Calculated properties

r²SCAN+rVV10 shifted to the HSE06 gap run on Ba₆RhN₂Cl₃ (space group C2/m, monoclinic) finished: calculated blueshift of the absorption onset from the bandgap = 0.09 eV, direct absorption onset at α = 10 μm⁻¹ = 2.35 eV, α_dir(589 nm) = 9.6 per μm, ideal solar cell efficiency for a 0.5 μm thick absorber with direct absorption only = 22.5 %
r²SCAN shifted to the HSE06 gap run on Sm₃FeAlS₇ (space group P6₃, hexagonal) (remark: 4f levels left out) finished: calculated blueshift of the absorption onset from the bandgap = 0.39 eV, direct absorption onset at α = 10 μm⁻¹ = 3.61 eV, α_dir(589 nm) = 0.00 per μm, ideal solar cell efficiency for a 0.5 μm thick absorber with direct absorption only = 3.2 %
r²SCAN+rVV10 shifted to the HSE06 gap run on C₂HCuN₄O₂ (space group P2₁2₁2₁, orthorhombic) finished: calculated blueshift of the absorption onset from the bandgap = 0.09 eV, direct absorption onset at α = 10 μm⁻¹ = 2.12 eV, α_dir(589 nm) = 8.5 per μm, ideal solar cell efficiency for a 0.5 μm thick absorber with direct absorption only = 21.0 %
r²SCAN shifted to the HSE06 gap + SOC run on Bi₂OS₂ (space group Cmc2₁, orthorhombic) finished: calculated blueshift of the absorption onset from the bandgap = 0.35 eV, direct absorption onset at α = 10 μm⁻¹ = 2.14 eV, α_dir(589 nm) = 8.2 per μm, ideal solar cell efficiency for a 0.5 μm thick absorber with direct absorption only = 21.6 %
r²SCAN+rVV10 shifted to the HSE06 gap run on RbFeS₂ (space group Immm, orthorhombic) finished: calculated blueshift of the absorption onset from the bandgap = 0.18 eV, direct absorption onset at α = 10 μm⁻¹ = 2.84 eV, α_dir(589 nm) = 0.00 per μm, ideal solar cell efficiency for a 0.5 μm thick absorber with direct absorption only = 9.8 %
r²SCAN shifted to the HSE06 gap run on AgSe₂O₅ (space group Pbcn, orthorhombic) finished: calculated blueshift of the absorption onset from the bandgap = 0.07 eV, direct absorption onset at α = 10 μm⁻¹ = 1.75 eV, α_dir(589 nm) = 24 per μm, ideal solar cell efficiency for a 0.5 μm thick absorber with direct absorption only = 28.7 %
r²SCAN+rVV10 shifted to the HSE06 gap run on Y₂I₃ (space group C2/m, monoclinic) finished: calculated blueshift of the absorption onset from the bandgap = 0.27 eV, direct absorption onset at α = 10 μm⁻¹ = 1.66 eV, α_dir(589 nm) = 40 per μm, ideal solar cell efficiency for a 0.5 μm thick absorber with direct absorption only = 24.2 %
r²SCAN shifted to the HSE06 gap run on zinc(II) selenide (ZnSe) (space group P6₃mc, hexagonal) finished: calculated blueshift of the absorption onset from the bandgap = 0.03 eV, direct absorption onset at α = 10 μm⁻¹ = 3.75 eV, α_dir(589 nm) = 0.00 per μm, ideal solar cell efficiency for a 0.5 μm thick absorber with direct absorption only = 12.9 %
r²SCAN shifted to the HSE06 gap run on K₃Bi₂PaO₉ (space group P3̄m1, trigonal) finished: calculated blueshift of the absorption onset from the bandgap = 0.05 eV, direct absorption onset at α = 10 μm⁻¹ = 2.63 eV, α_dir(589 nm) = 6.0 per μm, ideal solar cell efficiency for a 0.5 μm thick absorber with direct absorption only = 31.1 %
r²SCAN+rVV10 shifted to the HSE06 gap run on C15H8BrNS2 (space group P-1) finished: calculated blueshift of the absorption onset from the bandgap = 0.01 eV, direct absorption onset at α = 10 μm⁻¹ = 2.90 eV, α_dir(589 nm) = 0.00 per μm, ideal solar cell efficiency for a 0.5 μm thick absorber with direct absorption only = 6.5 %
r²SCAN shifted to the HSE06 gap run on CaAg(SeO₄)₂ (space group C2/m, monoclinic) finished: calculated blueshift of the absorption onset from the bandgap = 0.08 eV, direct absorption onset at α = 10 μm⁻¹ = 2.25 eV, α_dir(589 nm) = 0.00 per μm, ideal solar cell efficiency for a 0.5 μm thick absorber with direct absorption only = 17.3 %
r²SCAN+rVV10 shifted to the HSE06 gap run on AgPuI4 (space group P2/m) finished: calculated blueshift of the absorption onset from the bandgap = 0.22 eV, direct absorption onset at α = 10 μm⁻¹ = 4.36 eV, α_dir(589 nm) = 0.00 per μm, ideal solar cell efficiency for a 0.5 μm thick absorber with direct absorption only = 13.5 %
r²SCAN+U shifted to the HSE06 gap run on TaNbVO6 (space group P-31c) finished: calculated blueshift of the absorption onset from the bandgap = 0.06 eV, direct absorption onset at α = 10 μm⁻¹ = 1.69 eV, α_dir(589 nm) = 28 per μm, ideal solar cell efficiency for a 0.5 μm thick absorber with direct absorption only = 29.6 %
r²SCAN shifted to the HSE06 gap run on SrLa₂IrO₆ (space group P2₁/c, monoclinic) finished: calculated blueshift of the absorption onset from the bandgap = 0.02 eV, direct absorption onset at α = 10 μm⁻¹ = 1.75 eV, α_dir(589 nm) = 4.8 per μm, ideal solar cell efficiency for a 0.5 μm thick absorber with direct absorption only = 20.4 %
r²SCAN+rVV10 shifted to the HSE06 gap run on BaAs₂Se₄ (space group Cc, monoclinic) finished: calculated blueshift of the absorption onset from the bandgap = 0.18 eV, direct absorption onset at α = 10 μm⁻¹ = 2.23 eV, α_dir(589 nm) = 2.8 per μm, ideal solar cell efficiency for a 0.5 μm thick absorber with direct absorption only = 19.4 %
r²SCAN+rVV10 shifted to the HSE06 gap run on N₂SeS₂O₂ (space group C2/c, monoclinic) finished: calculated blueshift of the absorption onset from the bandgap = 0.04 eV, direct absorption onset at α = 10 μm⁻¹ = 2.43 eV, α_dir(589 nm) = 0.00 per μm, ideal solar cell efficiency for a 0.5 μm thick absorber with direct absorption only = 15.2 %
r²SCAN+rVV10 shifted to the HSE06 gap run on C14H14N4O6 (space group P-1) finished: calculated blueshift of the absorption onset from the bandgap = 0.10 eV, direct absorption onset at α = 10 μm⁻¹ = 3.71 eV, α_dir(589 nm) = 0.00 per μm, ideal solar cell efficiency for a 0.5 μm thick absorber with direct absorption only = 6.8 %
r²SCAN+rVV10 shifted to the HSE06 gap run on C5H4CuN3O (space group Pnma) finished: calculated blueshift of the absorption onset from the bandgap = 0.05 eV, direct absorption onset at α = 10 μm⁻¹ = 2.33 eV, α_dir(589 nm) = 0.00 per μm, ideal solar cell efficiency for a 0.5 μm thick absorber with direct absorption only = 17.8 %
r²SCAN shifted to the HSE06 gap run on BiIr₂O₆ (space group P3̄1m, trigonal) finished: calculated blueshift of the absorption onset from the bandgap = 0.05 eV, direct absorption onset at α = 10 μm⁻¹ = 0.83 eV, α_dir(589 nm) = 29 per μm, ideal solar cell efficiency for a 0.5 μm thick absorber with direct absorption only = 23.8 %
r²SCAN+rVV10 shifted to the HSE06 gap run on antimony oxysulfide (Sb₂OS₂) (space group C2/m, monoclinic) finished: calculated blueshift of the absorption onset from the bandgap = 0.06 eV, direct absorption onset at α = 10 μm⁻¹ = 2.88 eV, α_dir(589 nm) = 0.87 per μm, ideal solar cell efficiency for a 0.5 μm thick absorber with direct absorption only = 19.9 %
r²SCAN shifted to the HSE06 gap run on Na2UN3 (space group C2/m) finished: calculated blueshift of the absorption onset from the bandgap = 0.10 eV, direct absorption onset at α = 10 μm⁻¹ = 1.28 eV, ideal solar cell efficiency for a 0.5 μm thick absorber with direct absorption only = 28.2 %
r²SCAN+rVV10 shifted to the HSE06 gap run on KPuGeS3 (space group P21/m) finished: calculated blueshift of the absorption onset from the bandgap = 0.16 eV, α_dir(589 nm) = 5.5 per μm, ideal solar cell efficiency for a 0.5 μm thick absorber with direct absorption only = 27.1 %
r²SCAN+rVV10 shifted to the HSE06 gap run on SnAs₄Se₇ (space group P3̄m1, trigonal) finished: calculated blueshift of the absorption onset from the bandgap = 0.23 eV, direct absorption onset at α = 10 μm⁻¹ = 1.13 eV, α_dir(589 nm) = 76 per μm, ideal solar cell efficiency for a 0.5 μm thick absorber with direct absorption only = 12.6 %
r²SCAN+U shifted to the HSE06 gap run on CoIn₂GeO₆ (space group R3, rhombohedral) finished: calculated blueshift of the absorption onset from the bandgap = 1.02 eV, direct absorption onset at α = 10 μm⁻¹ = 4.50 eV, α_dir(589 nm) = 0.00 per μm, ideal solar cell efficiency for a 0.5 μm thick absorber with direct absorption only = 1.8 %
r²SCAN shifted to the HSE06 gap + SOC run on AgInGeTe₄ (space group I4̄, tetragonal) finished: calculated blueshift of the absorption onset from the bandgap = 0.18 eV, direct absorption onset at α = 10 μm⁻¹ = 1.78 eV, α_dir(589 nm) = 28 per μm, ideal solar cell efficiency for a 0.5 μm thick absorber with direct absorption only = 27.8 %
r²SCAN+rVV10 shifted to the HSE06 gap run on CsPdUS₃ (space group Cmcm, orthorhombic) finished: calculated blueshift of the absorption onset from the bandgap = 0.19 eV, direct absorption onset at α = 10 μm⁻¹ = 1.32 eV, α_dir(589 nm) = 23 per μm, ideal solar cell efficiency for a 0.5 μm thick absorber with direct absorption only = 26.3 %
r²SCAN+rVV10 shifted to the HSE06 gap run on C16H10HgN4O2 (space group P-1) finished: calculated blueshift of the absorption onset from the bandgap = 0.01 eV, direct absorption onset at α = 10 μm⁻¹ = 3.04 eV, α_dir(589 nm) = 0.00 per μm, ideal solar cell efficiency for a 0.5 μm thick absorber with direct absorption only = 8.7 %
r²SCAN+rVV10 shifted to the HSE06 gap run on Fr₂AgBr₅ (space group I4mm, tetragonal) finished: calculated blueshift of the absorption onset from the bandgap = 0.18 eV, direct absorption onset at α = 10 μm⁻¹ = 1.17 eV, α_dir(589 nm) = 27 per μm, ideal solar cell efficiency for a 0.5 μm thick absorber with direct absorption only = 25.7 %
r²SCAN+U shifted to the HSE06 gap run on Fe₆OF₁₁ (space group Cm, monoclinic) finished: calculated blueshift of the absorption onset from the bandgap = 0.16 eV, direct absorption onset at α = 10 μm⁻¹ = 3.39 eV, α_dir(589 nm) = 0.0059 per μm, ideal solar cell efficiency for a 0.5 μm thick absorber with direct absorption only = 7.7 %
r²SCAN+rVV10 shifted to the HSE06 gap run on C₁₅H₁₂BrNO (space group P2₁, monoclinic) finished: calculated blueshift of the absorption onset from the bandgap = 0.00 eV, direct absorption onset at α = 10 μm⁻¹ = 2.63 eV, α_dir(589 nm) = 0.00 per μm, ideal solar cell efficiency for a 0.5 μm thick absorber with direct absorption only = 9.9 %
r²SCAN shifted to the HSE06 gap run on Cs2BaPu3O12 (space group P-1) finished: calculated blueshift of the absorption onset from the bandgap = 0.06 eV, direct absorption onset at α = 10 μm⁻¹ = 3.56 eV, α_dir(589 nm) = 0.00 per μm, ideal solar cell efficiency for a 0.5 μm thick absorber with direct absorption only = 7.5 %
r²SCAN+rVV10 shifted to the HSE06 gap run on RbAsBr₄ (space group Cmcm, orthorhombic) finished: calculated blueshift of the absorption onset from the bandgap = 0.06 eV, direct absorption onset at α = 10 μm⁻¹ = 1.11 eV, α_dir(589 nm) = 21 per μm, ideal solar cell efficiency for a 0.5 μm thick absorber with direct absorption only = 30.9 %